{"formula": "(10-11) trigonal Ru2BaO6 surface", "sg": "P-31m", "case": "slab: large", "xc": "r2SCAN", "DFT-r2SCAN adsorption energy of atomic hydrogen [eV]": -0.917}
{"formula": "(001) tetragonal TiScN2 surface", "sg": "P4/nmm", "case": "slab: large", "xc": "r2SCAN", "DFT-r2SCAN adsorption energy of atomic hydrogen [eV]": 0.35}